compound	symmetry	functional	result
AgPuTeSe	C2/m	r²SCAN+rVV10	unit cell volume 439.7 Å³; number of atoms in the cell 16
Ti4WC4N	R-3m	r²SCAN	unit cell volume (hexagonal axes) 300.8 Å³; number of formula units Z 3; volume per atom 10.03 Å³
Ga2Sn2O3	P2/m	r²SCAN+rVV10	cell volume 663.6 Å³; number of formula units Z 6
YGaN2	P4/mmm	LAK	cell volume V 51.73 Å³; number of formula units Z 1; volume per atom 12.93 Å³